Computed values

SrSnSb in Cmcm by r²SCAN+rVV10 => nearest neighbours (Sn–Sb) 2.93 Å, nearest neighbours (Sr–Sb) 3.31 Å